Simulation summary

Ti7SiO16 in R32 was studied in r²SCANh, where its computed E_g^dir equals 3.19 eV, its calculated density equals 4.52 g cm⁻³ and its energy relative to the most stable decomposition products equals 191 meV/atom.
Within HSE06 with spin–orbit coupling, n-type carriers in HgCdSe2 in P3m1 is found to have a thermopower at 600 K for a doping level of 1e+18 cm⁻³ of -224 μV K⁻¹ and a thermopower at 600 K for a doping level of 1e+19 cm⁻³ of -87 μV K⁻¹.
Within r²SCAN+DMFT at 600 K with a fixed double counting, paramagnetic, MgMnTe4 in P21/c is found to have a largest screened local moment along one axis from paramagnetic DMFT of 4.48 μB.
Within r²SCAN, Cs2Ba(O2)2 in I-42d is found to have an absolute value of eQV_zz/h at the barium nucleus of 68.4 MHz, a highest pure quadrupole resonance frequency of barium of 34.2 MHz, a main component V_zz of the EFG tensor at O of 29.5 ×10²¹ V/m², a (V_xx − V_yy)/V_zz at the O site of 0.07, an absolute value of eQV_zz/h at the oxygen nucleus of 18.2 MHz and a highest pure quadrupole resonance frequency of oxygen of 5.47 MHz.
A F_O-Ga_Mg pair in MgO in Fm-3m was studied in r²SCAN, where its metastable transition level ε(2+/1+) measured from the VBM equals 3.99 eV and its metastable transition level ε(1+/0) measured from the VBM equals 3.80 eV.
CdTiSO6 in P312 was studied in B3LYP, where its min. optical phonon freq. at Γ (imag. as negative) equals 93.23 cm^-1.
Sr3NbFe2S9 in P-3m1 was studied in r²SCAN, where its a equals 6.689 Å, its length of lattice vector c equals 8.268 Å, its calculated density equals 3.919 g cm⁻³ and its avg. NN distance r_NN equals 2.558 Å.
Se_W in W7MoSe16 in P-6m2 (on the crystallographic 3k site with (x, y, z) = (0.83, 0.17, 0.5)) was studied in HSE06, where its transition level ε(1+/0) measured from the VBM equals 0.06 eV, its transition level ε(1+/0) measured down from the CBM equals 1.42 eV, its transition level ε(0/1-) measured from the VBM equals 0.85 eV and its transition level ε(0/1-) measured down from the CBM equals 0.63 eV.
Hf2InN in R-3m was studied in r²SCAN, where its worst-axis ρ_0λ equals 17.1 ×10⁻¹⁶ Ω m².
cubic FeCo(110) on cubic BaZrO3(100) was studied in r²SCAN+rVV10, where its closest atomic contact across the interface equals 1.95 Å and its interfacial dipole energy equals 1.75 eV.
Within r²SCAN, Ag3SeF in R3 is found to have a second-order elastic constant C15 of -2.2 GPa.
Within r²SCAN, Au5In2Ga in P1 is found to have a cell volume per atom of 19.6 Å3/atom.
Within r²SCAN, InSiS3 in R-3 is found to have a calculated density of 3.48 g cm⁻³, an energy relative to the most stable decomposition products of 12 meV/atom and a cohesion energy of 3.91 eV per atom.
Sr3Po2Se in P-3m1 was studied in r²SCAN+rVV10 shifted to the HSE06 gap, where its n_o(589 nm) equals 2.69 and its index of refraction for c-polarized light (589 nm) equals 2.68.
Sr4SeTe3 in Cmmm was studied in HSE06, where its min. optical phonon freq. at Γ (imag. as negative) equals 52.41 cm^-1.
C_O in MgSeO4 in Pnma (on the 8d position, fractional coordinates 0.12, 0.05, 0.33) was studied in DD-RSH-CAM (remark: further charges may be stable), where its transition level ε(4+/2+) measured from the VBM equals 2.15 eV, its transition level ε(4+/2+) measured down from the CBM equals 6.30 eV, its transition level ε(2+/1+) measured from the VBM equals 4.07 eV, its transition level ε(2+/1+) measured down from the CBM equals 4.38 eV, its transition level ε(1+/2-) measured from the VBM equals 6.73 eV and its transition level ε(1+/2-) measured down from the CBM equals 1.71 eV.